First-principles data

## Y3BBr3 in I4132
r2SCAN results
bulk modulus: 45 GPa

## Li₄Mg₂₄Zn₈Hf₃O₄₀ in P1
r2SCAN results
bulk modulus: 161 GPa

## In₄Ga₃Sb₇ in R3m
PBEsol results
bulk modulus: 45 GPa

## Ba₃Ir₂Zn₇ in I4/mmm
r2SCAN results
bulk modulus: 49 GPa

## Ta₃Mo₅ in Im3̄m
r2SCAN results
bulk modulus: 252 GPa

## ThRu2Si2 in I4/mmm
r2SCAN results
bulk modulus: 175 GPa

## Y₃Fe₇Al₂ in R3̄m
r2SCAN results
bulk modulus: 94 GPa

## Ag₂ZnGeS₄ in P4̄2m
r2SCAN results
bulk modulus: 66 GPa